Simulation summary

Crystal	Space group	Case	Method	Remark	Result	observed
Sr3P2F	C2/c	-	r2SCAN+rVV10	-	conduction-band effective mass 1.40 mₑ	-
Zr3Pd4Sb4	Pm	-	HSE	-	theoretical band gap 0.00 eV	-
ordered Ga0.5Al0.5N	R-3m	+2.4% [11-20] uniaxial strain	r²SCAN	-	lowest Γ-point phonon frequency excluding acoustic modes (imaginary reported as negative) 176.0 cm-1; lattice thermal conductivity (κ_xx + κ_yy + κ_zz)/3 at 300 K 16.02 W/(m K); lattice thermal conductivity κ_L along c at 300 K 16.50 W/(m K); isotopically pure lattice thermal conductivity κ_pure at 300 K, averaged over x, y and z 16.13 W/(m K)	-
ZnNiO(AsO4)	Pnma	-	r2SCAN+U shifted to the HSE06 gap	-	theoretical E_onset − E_g 0.43 eV; optical absorption edge at 10 μm⁻¹ (direct transitions only) 2.75 eV; α at 589 nm (direct transitions only) 0.091 per μm; ideal solar cell efficiency η (thickness L = 0.5 μm, direct absorption) 13.8 %	-
YHI2	R3m	-	r2SCAN+rVV10 shifted to the HSE06 gap	-	optical absorption edge at 1 μm⁻¹ (direct transitions only) 3.93 eV; theoretical E_onset − E_g 0.31 eV; optical absorption edge at 10 μm⁻¹ (direct transitions only) 4.02 eV; α at 589 nm (direct transitions only) 0.00 per μm; ideal solar cell efficiency η (thickness L = 0.5 μm, direct absorption) 0.1 %	-
La6Gd2O11	P-3m1	-	r²SCAN	-	G 38 GPa; Young's modulus (Y) 102 GPa	-
YbPo	Fm-3m	-	HSE06+SOC	-	undoped conductivity σ divided by scattering time τ at 300 K 0.00038 ×10¹⁸ per Ω m s	-
Fe3RuCu2Al6	I4mm	-	PET-OMat-S (machine-learned potential)	-	atomic volume 12.6 A^3/atom	-
Mo3NbSe8	P-6m2	-	MACE-MPA-0 (machine-learned potential)	doubtful: it includes the strain energy of another functional's geometry	formation energy -0.70 eV atom⁻¹	-
Ba5Ta4O15	P-3m1	-	r²SCAN	-	average linear CTE at 1000 K 12.0 ppm/K; average linear CTE at 1300 K 12.1 ppm/K	-
W2SiP	P4mm	-	r²SCAN	-	density of states at the Fermi energy 0.27 per eV per atom	-
Ba2TeO5	C2	-	r2SCAN shifted to the HSE06 gap	-	RI (long-wavelength limit) 1.74; optical permittivity ε_opt 3.02; index of refraction n for 589 nm light 1.76; Δn(λ → ∞) 0.064; birefringence at a wavelength of 589 nm 0.070; Abbe's number 39	-
PdPt5Ag2	Immm	+1.6% [001] uniaxial strain	HSE	-	lowest Γ-point phonon frequency excluding acoustic modes (imaginary reported as negative) 72.84 cm-1	-
Sr2Mn3As2O2	I4/mmm	-	r²SCAN	-	As quadrupolar coupling magnitude 2.95 MHz; highest-frequency As NQR line 1.48 MHz; principal EFG component V_zz at the O site 4.51 ×10²¹ V/m²; (V_xx − V_yy)/V_zz at the O site 0.66; O quadrupolar coupling magnitude 2.79 MHz; highest-frequency O NQR line 0.782 MHz	-
CsSb2F7	C2/c	electrons	HSE06+SOC	-	peak relaxation-time-normalized power factor at 300 K 5.5 ×10¹⁰ W/(m K² s); peak relaxation-time-normalized power factor at 600 K 11 ×10¹⁰ W/(m K² s); peak relaxation-time-normalized power factor at 900 K 15 ×10¹⁰ W/(m K² s)	-
Ac2HgOsO8	C2/m	-	r²SCAN	-	energy above the hull (EAH) 0.0 meV/atom; cohesive energy per atom 5.27 eV atom⁻¹; D_calc 8.40 g/cm^3; formation energy E_f calculated with spin–orbit coupling (SOC) -2.074 eV atom⁻¹	-
chalcopyrite ZnSnAs2	I-42d	-	LAK	-	isotropic shear modulus 35.9 GPa; E_iso 88.9 GPa; orientation-averaged Poisson's ratio 0.239; elastic stiffness coefficient c11 88.0 GPa; elastic stiffness coefficient c12 40.0 GPa; elastic stiffness coefficient c13 40.5 GPa	Young's modulus 97.7 GPa
α-cristobalite SiO2	P41212	-	r²SCAN	-	largest electro-optic tensor element r_ij 0.04 pm/V; (n³r)_max 0.14 pm/V; max. EO figure of merit n³r/ε_r (ε_r parallel to the field) 0.04 pm/V	-
MgB2 (10-11) [P6/mmm]/Sn (101) [I4_1/amd] stack	-	-	r2SCAN+rVV10	-	W_sep 1.51 J/m^2; shortest distance across the interface 2.40 Å; work function of the film minus that of the substrate -0.60 eV	-
Ge2Si2BrCl	P-3m1	temperature: 300, bands: hse06, carriers: electrons, doping: 19	r2SCAN's bands fitted to HSE06's (with spin-orbit coupling)	-	bandgap of the input band structure (HSE06 with SOC) 1.23 eV	-
YPt7Sn2P2	I4/mmm	-	r²SCAN	-	real part of the relative permittivity at 633 nm 6.0; absorptive part ε_2 of the complex permittivity for 633 nm light 25	-
Cs2TeO4	I4/mmm	-	MACE-MPA-0 (machine-learned potential)	-	elastic stiffness coefficient c44 7.32 GPa; Poisson's ratio from the Hill-averaged bulk and shear moduli 0.230; longitudinal acoustic velocity (polycrystalline average) 3.324 km s⁻¹; transverse acoustic velocity v_T in polycrystalline form 1.969 km s⁻¹; Debye temperature (elastic) 238.2 K	-
CaRu2P2	I4/mmm	-	r²SCAN	-	reflectivity at 450 nm 45 %; reflectivity at 550 nm 45 %; reflectivity at 633 nm 44 %; reflectivity at 650 nm 43 %	-
EuGe(BO3)2	R-3	-	HSE	-	theoretical minimum direct band gap 2.43 eV	-